{"compound": "BaZnF4", "space_group": "R-3m, no. 166", "method": "DFT-PBE", "unit cell volume (hexagonal axes) [Å³]": 283.2, "number of formula units Z": 3}
{"compound": "Si4GeSn3", "space_group": "P2, no. 3", "method": "DFT-r2SCAN", "unit cell volume [Å³]": 203.9, "number of formula units Z": 1, "volume per atom [Å³]": 25.49}
{"compound": "BaIn2S2Se2", "space_group": "Cccm, no. 66", "method": "MACE-MPA-0 (machine-learned potential)", "unit cell volume (Z = 4) [Å³]": 871.3}
{"compound": "YTiVIr2", "space_group": "I-4m2, no. 119", "method": "TM", "volume of the conventional unit cell (Z = 2) [Å³]": 183.5}
{"compound": "MgAl5", "space_group": "P-62m, no. 189", "method": "PET-OMat-S (machine-learned potential)", "volume of the unit cell [Å³]": 105.0, "number of atoms in the cell": 6}
{"compound": "TiSn2S3Se3", "space_group": "P3m1, no. 156", "method": "PBE+D3(BJ)", "cell volume V [Å³]": 203.0, "number of atoms in the cell": 9}
{"compound": "LiBF4", "space_group": "I41/amd", "method": "DFT-PBE", "cell volume V [Å³]": 259.7, "number of atoms in the cell": 24}
{"compound": "Cs3Sc2AlSb3H3", "space_group": "R3, no. 146", "method": "DFT-PBEsol", "unit cell volume (hexagonal axes) [Å³]": 1109, "number of formula units Z": 3}
{"compound": "AlSe", "space_group": "I4/mmm, no. 139", "method": "DFT-PBEsol", "unit cell volume [Å³]": 157.8, "number of formula units Z": 4, "volume per atom [Å³]": 19.73}
{"compound": "RbNaMgCl4", "space_group": "I4mm, no. 107", "method": "PET-OMat-S (machine-learned potential)", "unit cell volume [Å³]": 387.9, "number of atoms in the cell": 14}
{"compound": "Cu3Ga", "space_group": "P6_3/mmc, no. 194", "method": "SevenNet-0 (machine-learned potential)", "volume of the unit cell (8 atoms) [Å³]": 100.6}
{"compound": "CsBH4", "space_group": "F-43m, no. 216", "method": "r2SCAN+rVV10", "volume of the conventional unit cell (24 atoms) [Å³]": 380.6}
{"compound": "ScBN2", "space_group": "I-42d, no. 122", "method": "DFT-r2SCAN", "volume of the conventional unit cell [Å³]": 137.3, "number of formula units Z": 4, "volume per atom [Å³]": 8.580}
{"compound": "Pd4Cu3In2", "space_group": "C2/m, no. 12", "method": "DFT-r2SCAN", "volume of the unit cell [Å³]": 268.5, "number of atoms in the cell": 18}
{"compound": "Ba2ScBiO6", "space_group": "Fm-3m, no. 225", "method": "LAK", "unit cell volume (Z = 4) [Å³]": 607.1, "volume per atom [Å³]": 15.18}
{"compound": "Fe3Ge2", "space_group": "R-3m, no. 166", "method": "DFT-r2SCAN", "unit-cell volume (hexagonal axes) [Å³]": 414.0, "number of atoms in the cell": 30}
{"compound": "WIr3", "space_group": "Pm-3m", "method": "r2SCAN+rVV10", "conventional cell volume (4 atoms) [Å³]": 57.76}
{"compound": "SbAsO4", "space_group": "P2_1/m, no. 11", "method": "r2SCAN+D3(BJ)", "volume of the conventional unit cell [Å³]": 175.5, "number of formula units Z": 2}
{"compound": "Na2CoMnF7", "space_group": "Imma, no. 74", "method": "PBE+U", "cell volume (Z = 4) [Å³]": 587.8}
{"compound": "Sc5GaN6", "space_group": "P4/mmm, no. 123", "method": "PET-OMat-S+D3(BJ) (machine-learned potential)", "unit cell volume (12 atoms) [Å³]": 132.1, "volume per atom [Å³]": 11.01}
{"compound": "BiSb3S2Se2Te2", "space_group": "Pm, no. 6", "method": "PET-OMat-S+D3(BJ) (machine-learned potential)", "volume of the unit cell [Å³]": 280.3, "number of atoms in the cell": 10}
{"compound": "WCu7", "space_group": "Fm-3m, no. 225", "method": "EAM (force field)", "unit-cell volume [Å³]": 392.6, "number of atoms in the cell": 32, "volume per atom [Å³]": 12.27}
{"compound": "Ta2W3Al2", "space_group": "R-3m, no. 166", "method": "DFT (LDA)", "unit cell volume (hexagonal axes) [Å³]": 330.1, "number of formula units Z": 3}
{"compound": "Cu3In2FeS6", "space_group": "C2", "method": "DFT-PBEsol", "remark": "not the ground state", "unit cell volume [Å³]": 468.9, "number of formula units Z": 2, "volume per atom [Å³]": 19.54}
{"compound": "Ti3RePd2", "space_group": "P4/mmm, no. 123", "method": "DFT-r2SCAN", "volume of the conventional unit cell [Å³]": 92.84, "number of atoms in the cell": 6}
{"compound": "Ti2TaVC4", "space_group": "R-3m", "method": "DFT-r2SCAN", "unit cell volume (hexagonal axes, Z = 3) [Å³]": 241.9}
{"compound": "Ba2AlBiO6", "space_group": "Fm-3m, no. 225", "method": "TM", "unit cell volume [Å³]": 539.3, "number of atoms in the cell": 40}
{"compound": "In2GaAs2Sb", "space_group": "Cm, no. 8", "method": "PET-OMAD-S (machine-learned potential)", "cell volume V [Å³]": 338.6, "number of atoms in the cell": 12}
{"compound": "Ba4Ga4AlSi3", "space_group": "I-42m, no. 121", "method": "MACE-MPA-0 (machine-learned potential)", "unit-cell volume [Å³]": 664.8, "number of formula units Z": 2}
{"compound": "SrCaOTe", "space_group": "P6_3mc, no. 186", "method": "DFT-PBEsol", "conventional cell volume (8 atoms) [Å³]": 217.2}
{"compound": "MoCoPt2", "space_group": "Cmcm, no. 63", "method": "DFT-HSE06", "remark": "doubtful", "conventional cell volume (Z = 4) [Å³]": 231.7}
{"compound": "CrAuTe4", "space_group": "P2/m, no. 10", "method": "DFT-PBEsol", "unit cell volume [Å³]": 156.8, "number of formula units Z": 1}